1. GaAs0.8125P0.1875/MgS0.8125Se0.1875 interface grown on Ge(110): HSE06+SOC (remark: this method failed a lab check: barrier for electrons) conduction-band edge of MgS0.8125Se0.1875 above that of GaAs0.8125P0.1875 0.399 eV
2. amorphous germanium-tellurium-selenium (34 at.% Ge, 40 at.% Te and 26 at.% Se): r2SCAN+rVV10 (remark: a learned potential made the glass) ε_∞ 12.3, static dielectric constant ε_0 19.2
3. La2MgFe2 [Cmmm]: DFT (r2SCAN) spectral extent of optical hyperbolicity 0.00 eV, average imaginary part of the interband relative permittivity (800–2500 nm) 34
4. SrCuNpS3 [Cmcm]: DFT (r2SCAN) net magnetization 0.34 T
5. Cs3Au2Br11 [P21/c]: r2SCAN+rVV10 5p-projected electron count per Cs site in the occupied bands 6.0, centroid of the occupied Cs 5p PDOS (E_VBM = 0) -6.52 eV, 5d-projected electron count per Au site in the occupied bands 9.2, centroid of the occupied Au 5d PDOS (E_VBM = 0) -3.71 eV, 4p-projected electron count per Br site in the occupied bands 5.4, centroid of the occupied Br 4p PDOS (E_VBM = 0) -1.44 eV
6. HfPd4Au2 [P1]: DFT (r2SCAN) Fermi-level DOS including spin-orbit effects 0.30 per eV per atom
7. Mg2NF [I41/amd]: DFT (r2SCAN) bulk modulus K 113 GPa
8. Rb3TlCr2O8 [P-3m1]: DFT (r2SCAN) electron density-of-states effective mass 8.4 m_e, conduction band effective density of states N_c at 300 K 6.1e+20 cm⁻³, CB1–CB2 separation 0.00 eV, hole effective mass m_p* 5.7 m_e, hole density-of-states effective mass 8.7 m_e, effective valence band density of states (300 K) 6.4e+20 cm⁻³